Calculated properties

## Ti4Zr3VGe4 in I-42m
PET-MAD-S 1.6 (machine-learned potential) results
transverse elastic wave velocity in the polycrystal: 2.298 km/s
Debye temperature Θ_D from the average sound velocity: 295.8 K

## SrSnSe2 in No. 123
r²SCAN results
transverse elastic wave velocity in the polycrystal: 2.286 km/s
Debye temperature Θ_D from the average sound velocity: 245.9 K

## Na2PbGeTe3Se in No. 8
PET-MAD-S 1.6 (machine-learned potential) results
transverse elastic wave velocity in the polycrystal: 0.982 km/s
Debye temperature Θ_D from the average sound velocity: 106.1 K

## Hf6ScInN2 in Amm2
PET-OMAD-S (machine-learned potential) results
transverse elastic wave velocity in the polycrystal: 2.316 km/s
Debye temperature Θ_D from the average sound velocity: 294.8 K

## K2ZnCoH6 in No. 164
r²SCAN results
transverse elastic wave velocity in the polycrystal: 2.668 km/s
Debye temperature Θ_D from the average sound velocity: 376.7 K

## YSc3As3S in No. 38
PET-OMAD-S (machine-learned potential) results
transverse elastic wave velocity in the polycrystal: 3.381 km/s
Debye temperature Θ_D from the average sound velocity: 410.5 K